Simulation summary

formula, symmetry, theory, remark, result
ScRhIrSn, I-4m2, r²SCAN, -, formation energy from the elements -0.9 eV/atom
PtInF₆, #12, r2SCAN+rVV10 shifted to the HSE06 gap, -, refractive index in the long-wavelength limit 1.67; ion-clamped dielectric constant 2.80; refractive index at a wavelength of 589 nm 1.70; long-wavelength birefringence 0.111; Δn(589 nm) 0.133; νd 31
Hf₆Ga₂Al, #189, r²SCAN, -, volume-normalized absorption cross section of a small nanosphere in water (400–700 nm) 18 μm²/μm³; volume-normalized absorption cross section of a small nanosphere in water (700–1350 nm) 5.8 μm²/μm³
1T-platinum(IV) sulfide, -, vdW-DF3-opt2, doubtful: it relaxed to a cell whose proportions differ from the given one's by over 8%, frequency of the lowest Γ-point optical mode (negative values denote imaginary frequencies) 289.9 1/cm
RbHg2TcBr8, P-1, HSE, -, calculated minimum direct band gap 1.65 eV
CuCdPu₂O₈, #65, HSE, -, calculated Eg 2.2 eV
Rb3K2CuAsP, R3m, r2SCAN+D4+SOC, -, me* 0.24 m_0
L12 VCo₃, -, GGA-PBEsol, -, frequency of the lowest Γ-point optical mode (negative values denote imaginary frequencies) 210.5 1/cm
CaCu₄As₂, #166, HSE, -, calculated Eg 0.0 eV
C₂₈H₁₂F₄N₄O₂S₂, #2, r2SCAN+rVV10, -, C11 23.1 GPa; C12 5.2 GPa; C13 6.8 GPa; C22 31.0 GPa; C23 9.2 GPa; C33 35.7 GPa
ZrVS₄, #12, r2SCAN+SOC, -, orbital moment μL of V for b-axis magnetisation -0.023 μB
NbNiRhZn, I-4m2, r²SCAN, -, formation energy from the elements -0.4 eV/atom